{"formula": "Y3As2Te", "sg": "No. 164", "case": "He interstitial", "xc": "r2SCAN+rVV10", "binding energy of an extra helium atom to the host lattice [eV]": -1.65, "volume change on inserting one He atom [Å3]": 8.1, "net cell magnetic moment change ΔM for one added He atom [μB]": 0.00}